We ran r2SCAN on BaLa2(Te3O8)(TeO3)2 [#15] (300 K) and found that its frequency at 50% cumulative lattice thermal conductivity is 32 cm⁻¹ and its frequency at 90% cumulative lattice thermal conductivity is 197 cm⁻¹.
We ran r2SCAN on InNb2F11 [#72] and found that its E(VB) − E(VB−1) is 0.01 eV.
We ran r2SCAN on Y5HfRh6 [#71] and found that its reflectivity at 450 nm is 32 %, its reflectivity at 550 nm is 43 %, its reflectivity at 633 nm is 52 % and its reflectivity at 650 nm is 54 %.
When MgCrAs [#129] is calculated with r²SCAN+rVV10, the theoretical density is 4.80 g/cc, the E_compound − E_competing phases is 61 meV per atom, the atomisation energy per atom is 3.34 eV per atom and the electronic density of states at the Fermi level N(E_F) is 0.03 per eV per atom.
We ran r2SCAN on KLi2SbS4 [I-42m] and found that its effective mass of electrons in the (001) plane is 0.86 m0 and its c-axis electron effective mass is 0.70 m0.
When Zr substituting for Y in YScAl2N4 [R3m] (1 in 4) is calculated with PBEsol, the substitutional energy is -0.9 eV.
We ran r²SCAN+rVV10 on C15H14N2O3 [#9] and found that its closest H–O contact distance is 1.00 Å, its closest C–H contact distance is 1.08 Å, its closest C–O contact distance is 1.24 Å, its closest N–N contact distance is 1.26 Å and its closest C–C contact distance is 1.38 Å.
We ran the Bethe-Salpeter equation (on r²SCAN's bands) on YCoWO6 [#33] and found that its lowest singlet exciton binding energy from the Bethe–Salpeter equation is 0.854 eV and its exciton singlet–triplet splitting is 585.3 meV.